With r2SCAN meta-GGA, we obtain for orthorhombic Ti3MgN4 in Cmmm an ωp of 5.06 eV, an rms band velocity at the Fermi level of 5.52 ×10⁵ m/s, a ρ0 × λ of 11.1 ×10⁻¹⁶ Ω m², a minimum plasma frequency of 4.98 eV, a largest intraband plasma frequency of 5.12 eV and a ρλ product along the best axis of 10.9 ×10⁻¹⁶ Ω m².
Calculations on the orthorhombic perovskite NbSrO3(100) surface (5.7 Å thick film) with HSE06 hybrid DFT (remark: doubtful) yield an electronic density of states near the Fermi level (within about 0.2 eV) of 0.296 states/eV per atom.
With r2SCAN meta-GGA, we obtain for BaV3O8 in C2/m a net spin moment of 0.08 Bohr magnetons per atom.
Calculations on the V_Al-Be_Al associate in B3 AlAs with HSE06 hybrid DFT (remark: the host may rearrange around Be_Al–v_Al(0); Be_Al–v_Al can rearrange into a lower defect) yield a net magnetic moment of the defect with charge 0 of 0 μ_B.
With DFT (PBEsol), we obtain for orthorhombic PtPd5Ta4 in Cmmm (remark: without LO-TO splitting) a top zone-centre optical mode of 208 1/cm.
Calculations on CsRb2MgCl5 in Immm with PET-OMat-S (machine-learned potential) yield a Voigt–Reuss–Hill shear modulus of 8.45 GPa, an isotropic Young's modulus in the Voigt–Reuss–Hill (VRH) scheme of 21.78 GPa, a νH of 0.289, a polycrystalline longitudinal sound velocity of 3.179 km s⁻¹, a transverse acoustic velocity vT in polycrystalline form of 1.730 km s⁻¹ and a Debye temperature ΘD from the average sound velocity of 179.1 K.
Calculations on monoclinic MoK2O4 in C2/m with r2SCAN meta-GGA yield a C46 of 0.8 GPa.
Calculations on rhombohedral Ge7S3Se4 in R3m with DFT (PBEsol) yield an elastic constant C33 of 57.07 GPa, an elastic constant C44 of 46.38 GPa, a νH of 0.218, a polycrystalline longitudinal sound velocity of 4.294 km s⁻¹, a transverse acoustic velocity vT in polycrystalline form of 2.580 km s⁻¹ and a Debye temperature ΘD from the average sound velocity of 309.0 K.
Calculations on Ba2Rh3AuSn4 in P-4m2 with r2SCAN meta-GGA yield a DOS(EF) (with SOC) of 0.63 per eV per atom.
Calculations on tetragonal Zn4Cu4Ca in I4/m with r2SCAN meta-GGA yield an EFG Vzz (Ca) of 2.30 ×10²¹ V/m², a Ca-site field-gradient asymmetry parameter of 0.00, a magnitude of the Ca quadrupole coupling constant of 2.27 MHz, a highest pure quadrupole resonance frequency of calcium of 0.487 MHz, an EFG Vzz (Cu) of 2.50 ×10²¹ V/m² and a Cu-site field-gradient asymmetry parameter of 0.43.
Calculations on monoclinic LiPSeS2 in C2/m with r2SCAN meta-GGA yield an EFG Vzz (Se) of -48.9 ×10²¹ V/m² and a Se-site field-gradient asymmetry parameter of 0.50.
With r2SCAN meta-GGA, we obtain for hexagonal SnTiZrC in P6_3mc an average volume per atom of 16.5 Å3/atom.